DFT results

r²SCAN + spin-orbit coupling predicts that n-type carriers in Cd₄NaP₃ (R3̄m, no. 166) (remark: The undoped crystal's own electrons and holes change the coefficient by 10 μV/K or more up to 10¹⁸ per cm³ at 600 K and up to 10¹⁸ at 900 K, and the second set's often at heavier doping and lower temperature too. Those values hang on the gap, and on giving electrons and holes the same relaxation time. r2SCAN usually makes a gap too narrow. HSE06 gives these bands a gap of 0.65 eV) has a thermoelectric power (TEP) at 900 K with doping of 1e+18 per cubic centimetre of -210 uV/K, a thermoelectric power (TEP) at 900 K with doping of 1e+19 per cubic centimetre of -216 uV/K and a thermoelectric power (TEP) at 900 K with doping of 1e+20 per cubic centimetre of -148 uV/K. r²SCAN + spin-orbit coupling gives positive charge carriers (holes) in ReLi₅N₄ (Pmmn, no. 59) a thermoelectric power (TEP) at 900 K with doping of 1e+18 per cubic centimetre of 827 uV/K, a thermoelectric power (TEP) at 900 K with doping of 1e+19 per cubic centimetre of 629 uV/K, a thermoelectric power (TEP) at 900 K with doping of 1e+20 per cubic centimetre of 430 uV/K and a thermoelectric power (TEP) at 900 K with doping of 1e+21 per cubic centimetre of 235 uV/K. HSE06 + spin-orbit coupling gives positive charge carriers (holes) in Al₂MgSi₆O₁₆ (P1, no. 1) (remark: The holes are so heavy that they may hop rather than move in bands, which the calculation assumes) a thermoelectric power (TEP) at 900 K with doping of 1e+18 per cubic centimetre of 815 uV/K, a thermoelectric power (TEP) at 900 K with doping of 1e+19 per cubic centimetre of 616 uV/K, a thermoelectric power (TEP) at 900 K with doping of 1e+20 per cubic centimetre of 418 uV/K and a thermoelectric power (TEP) at 900 K with doping of 1e+21 per cubic centimetre of 222 uV/K. HSE06 + spin-orbit coupling predicts that positive charge carriers (holes) in GaCaB₃O₇ (Cmme, no. 67) has a thermoelectric power (TEP) at 900 K with doping of 1e+18 per cubic centimetre of 832 uV/K, a thermoelectric power (TEP) at 900 K with doping of 1e+19 per cubic centimetre of 633 uV/K, a thermoelectric power (TEP) at 900 K with doping of 1e+20 per cubic centimetre of 435 uV/K and a thermoelectric power (TEP) at 900 K with doping of 1e+21 per cubic centimetre of 241 uV/K. HSE06 + spin-orbit coupling predicts that holes in MgGeF6 (Fm-3m) has a thermoelectric power (TEP) at 900 K with doping of 1e+18 per cubic centimetre of 892 uV/K, a thermoelectric power (TEP) at 900 K with doping of 1e+19 per cubic centimetre of 694 uV/K, a thermoelectric power (TEP) at 900 K with doping of 1e+20 per cubic centimetre of 495 uV/K and a thermoelectric power (TEP) at 900 K with doping of 1e+21 per cubic centimetre of 296 uV/K. r²SCAN + spin-orbit coupling predicts that n-type carriers in KGeON (Pca2₁, no. 29) has a thermoelectric power (TEP) at 900 K with doping of 1e+18 per cubic centimetre of -511 uV/K, a thermoelectric power (TEP) at 900 K with doping of 1e+19 per cubic centimetre of -315 uV/K and a thermoelectric power (TEP) at 900 K with doping of 1e+20 per cubic centimetre of -139 uV/K. r²SCAN + spin-orbit coupling gives holes in Ca4V2O9 (P-3c1) (remark: The holes are so heavy that they may hop rather than move in bands, which the calculation assumes) a thermoelectric power (TEP) at 900 K with doping of 1e+18 per cubic centimetre of 856 uV/K, a thermoelectric power (TEP) at 900 K with doping of 1e+19 per cubic centimetre of 658 uV/K, a thermoelectric power (TEP) at 900 K with doping of 1e+20 per cubic centimetre of 459 uV/K and a thermoelectric power (TEP) at 900 K with doping of 1e+21 per cubic centimetre of 259 uV/K. HSE06 + spin-orbit coupling predicts that holes in RbY(SeO3)Cl2 (P-1) (remark: The holes are so heavy that they may hop rather than move in bands, which the calculation assumes) has a thermoelectric power (TEP) at 900 K with doping of 1e+18 per cubic centimetre of 831 uV/K, a thermoelectric power (TEP) at 900 K with doping of 1e+19 per cubic centimetre of 632 uV/K, a thermoelectric power (TEP) at 900 K with doping of 1e+20 per cubic centimetre of 434 uV/K and a thermoelectric power (TEP) at 900 K with doping of 1e+21 per cubic centimetre of 238 uV/K.